r2SCAN with HSE06 band edges predicts that an O-site vacancy in MgO (in the growth that favours it most) (remark: further charges may be stable) has an energy of formation for net charge +2 with the electron chemical potential at the VBM of -5.07 eV, an energy of formation for net charge +1 with the electron chemical potential at the VBM of -2.49 eV and an energy of formation for net charge 0 with the electron chemical potential at the VBM of 1.43 eV.